* TiVO$_{4}$ [Pc]: PBE total magnetic moment per formula unit 1.00 μB